Simulation summary

| formula | space group | method | cell volume V [Å³] | number of atoms in the cell | volume per atom [Å³] |
|---|---|---|---|---|---|
| Mn5Pd4Pt | Pmmm | r2SCAN | 146.9 | 10 | 14.69 |